DFT results

1. rhodium pentafluoride [C2/c]: r²SCAN+rVV10 cell volume V (24 atoms) 296.6 Å³
2. Fr2Na6Te3Se [Fmm2]: DFT-r2SCAN cell volume V 1840 Å³, number of formula units Z 4